DFT-r2SCAN run on trieuropium tetrasulfide in I-43d, 151Eu Mössbauer parameters finished: Eu isomer shift δ (vs. EuF3) = -5.7 mm/s